Simulation summary

Task: estimate the DFT-LDA result for hexagonal trisodium antimonide.
Answer: conventional cell volume 219.3 Å³ and number of atoms in the cell 8

Task: estimate the HSE result for Ag6 Au3 Ni1 Rh2 in Cmmm, No. 65.
Answer: conventional cell volume 397.5 Å³ and number of formula units Z 2

Q: What does r²SCAN give for Al1 Ir2 Mg1 in P4/mmm, No. 123?
A: The conventional cell volume (Z = 1) is 55.90 Å³.

Task: estimate the r²SCAN+rVV10 result for Se2 Te1 Zn3 in Cc, No. 9.
Answer: conventional cell volume (24 atoms) 581.5 Å³ and volume per atom 24.23 Å³

Task: estimate the GGA-PBE result for Sm2SCl4 in C2/c.
Answer: conventional cell volume 696.4 Å³, number of formula units Z 4 and volume per atom 24.87 Å³

Q: What does r²SCAN give for Ce1 Pd1 Sn1 in P-62m, No. 189?
A: The conventional cell volume is 210.2 Å³, the number of formula units Z is 3 and the volume per atom is 23.36 Å³.

Q: What does r²SCAN+rVV10 give for Ag1 F4 O2 Tl3 in P21/m, No. 11?
A: The conventional cell volume is 304.0 Å³, the number of atoms in the cell is 20 and the volume per atom is 15.20 Å³.

Task: estimate the r²SCAN+U result for K1 Ni1 O8 S2 in P-3, No. 147.
Answer: conventional cell volume 156.0 Å³ and number of formula units Z 1

Q: What does r²SCAN give for C1 Lu1 N1 Zr1 in R3m, No. 160?
A: The conventional cell volume (hexagonal axes, Z = 3) is 158.4 Å³.

Task: estimate the GGA-PBEsol result for Ir1 Ni1 Pt2 Si4 in Pm, No. 6.
Answer: conventional cell volume (8 atoms) 111.6 Å³

Q: What does r²SCAN+D3 give for sodium azanide in C2/c, No. 15?
A: The conventional cell volume (16 atoms) is 141.4 Å³.

Q: What does SevenNet-0 (machine-learned potential) give for Li1 Mn1 N1 in Pmn21, No. 31 (remark: doubtful: it relaxed to a cell whose proportions differ from the given one's by over 8%)?
A: The conventional cell volume is 57.48 Å³ and the number of formula units Z is 2.

Q: What does HISS give for N5 Ta4 W1 in P-6m2, No. 187?
A: The conventional cell volume is 104.5 Å³ and the number of atoms in the cell is 10.

Task: estimate the r²SCAN result for CoAl6 in Cmcm.
Answer: conventional cell volume 410.2 Å³, number of atoms in the cell 28 and volume per atom 14.65 Å³

Q: What does r²SCAN give for Ag1 Au1 La4 Rh4 in C2/m, No. 12?
A: The conventional cell volume (Z = 2) is 468.6 Å³.

Task: estimate the AM05 result for Ge1 N2 O1 Si1 in P21, No. 4.
Answer: conventional cell volume 130.0 Å³ and number of atoms in the cell 10